La4IrPtAg2 (P2/m) by r²SCAN => absorption cross section per unit volume of a small sphere in water from 400 to 700 nm 24 μm²/μm³, absorption cross section per unit volume of a small sphere in water from 700 to 1350 nm 4.6 μm²/μm³